Calculated properties

With hybrid DFT (HSE06), we obtain for Cd₅HgMg₄Te₁₀ in C222 a unit cell volume of 1388 Å³, a number of formula units Z of 2 and a volume per atom of 34.69 Å³.
With hybrid DFT (HSE06), we obtain for CaO2 in Immm a volume of the conventional unit cell (Z = 2) of 76.57 Å³.
With DFT (r2SCAN), we obtain for KOP₂RbSc₂ in I4mm a conventional cell volume of 320.4 Å³ and a number of formula units Z of 2.
Calculations on Mg4Zn3CdTe8 in C2 with DFT (r2SCAN) yield a cell volume V of 1021 Å³ and a number of atoms in the cell of 32.
Calculations on Ba₄BrGeITe in P2/m with DFT-PBEsol yield a cell volume V (Z = 1) of 322.4 Å³.
Calculations on C₅Ti₈ in R3̄m with PET-MAD-S 1.6 (machine-learned potential) yield a unit cell volume (hexagonal axes) of 484.6 Å³ and a number of formula units Z of 3.
Calculations on GaLaPt₂Si in P4/nmm with DFT (r2SCAN) yield a unit cell volume (10 atoms) of 188.5 Å³.
Calculations on TiV4Si3 in I4/mcm with PET-OMAD-S (machine-learned potential) yield a cell volume V (32 atoms) of 416.9 Å³ and a volume per atom of 13.03 Å³.
With DFT (r2SCAN), we obtain for Be₂CdHgTe₄ in P3m1 a unit cell volume of 229.8 Å³ and a number of formula units Z of 1.
Calculations on wolframite-type O₄ScTa with DFT-PBE yield a unit cell volume of 142.4 Å³, a number of formula units Z of 2 and a volume per atom of 11.87 Å³.
Calculations on Pd₃PtSi₄ in Amm2 with DFT-PBE yield a volume of the conventional unit cell of 234.5 Å³ and a number of atoms in the cell of 16.
Calculations on TiWCN in R3m with DFT (LDA) yield a conventional cell volume (hexagonal axes, Z = 3) of 116.9 Å³.
Calculations on Cu10InPb in Pmmm with MACE-MPA-0 (machine-learned potential) yield a volume of the conventional unit cell of 167.1 Å³ and a number of atoms in the cell of 12.
With DFT-PBEsol, we obtain for B2 LiMg in Pm3̄m a unit-cell volume of 39.71 Å³, a number of formula units Z of 1 and a volume per atom of 19.85 Å³.
Calculations on Cr4SiB4 in Immm with DFT-PBEsol yield a conventional cell volume of 152.1 Å³ and a number of formula units Z of 2.
With DFT-PBEsol, we obtain for Pb₃Se₄Sn₃Te₂ in C2/m a volume of the conventional unit cell of 697.9 Å³ and a number of atoms in the cell of 24.
Calculations on GaTi₆Zn in Pm3̄ with DFT-PBEsol yield a unit cell volume of 124.2 Å³ and a number of formula units Z of 1.
Calculations on F₇In₂K in Cmmm with DFT-PBEsol yield a volume of the conventional unit cell of 301.3 Å³ and a number of atoms in the cell of 20.
Calculations on AgAl₂LiSe₄ in I4̄ with HSEsol yield a cell volume V of 372.7 Å³ and a number of formula units Z of 2.
With MACE-MPA-0 (machine-learned potential), we obtain for β-Bi₂O₃ a unit cell volume (20 atoms) of 379.1 Å³.
With hybrid DFT (HSE06), we obtain for Ba₂O₆SrW in R3̄ a unit-cell volume (hexagonal axes, 30 atoms) of 473.1 Å³ and a volume per atom of 15.77 Å³.
Calculations on MgZrTiO5 in Amm2 with DFT (r2SCAN) yield a unit cell volume of 398.1 Å³, a number of atoms in the cell of 32 and a volume per atom of 12.44 Å³.
With DFT-PBE, we obtain for SrMg2N2 in P-3m1 a volume of the conventional unit cell (5 atoms) of 73.31 Å³.
With DFT (r2SCAN), we obtain for La2S2Te in P-3m1 a volume of the conventional unit cell (5 atoms) of 152.7 Å³ and a volume per atom of 30.55 Å³.
With DFT (r2SCAN), we obtain for Cr₈Nb₃W in P3m1 a unit cell volume of 163.4 Å³, a number of atoms in the cell of 12 and a volume per atom of 13.62 Å³.
Calculations on GaSiTe₃ in C2/m with r2SCAN+rVV10 yield a cell volume (20 atoms) of 587.5 Å³.
With r2SCAN+rVV10, we obtain for Al₃CdSb₅ in Pna2₁ a unit-cell volume of 1124 Å³, a number of formula units Z of 4 and a volume per atom of 31.21 Å³.
With r2SCAN+rVV10, we obtain for Ag₃TaTe₄ in P4̄3m a unit cell volume (Z = 1) of 256.4 Å³.
Calculations on Hf₆RuZn in I4/mmm with DFT (r2SCAN) yield a volume of the unit cell of 315.5 Å³ and a number of atoms in the cell of 16.
Calculations on Cd₃HgSe₄ in P4̄3m with r2SCAN+rVV10 yield a conventional cell volume of 228.5 Å³ and a number of formula units Z of 1.
With DFT (LDA), we obtain for Bi₃SbY₄ in Cmmm a conventional cell volume of 467.7 Å³ and a number of atoms in the cell of 16.
With r2SCAN+rVV10, we obtain for GeSb₂Te₄ in R3m a unit cell volume (hexagonal axes, 21 atoms) of 663.6 Å³.